Computed values

Compound; Space group; Functional; Volume [A^3/atom]
ordered Ga₀.₅Al₀.₅Sb; C222, no. 21; GGA-PBEsol; 22.9